DFT results

GAM run on PbFCl-type ClGdO finished: cell volume V (Z = 2) = 110.8 Å³, volume per atom = 18.47 Å³
r2SCAN+rVV10 run on Ag2Se4SnSr [I222, no. 23] finished: cell volume V (Z = 2) = 423.4 Å³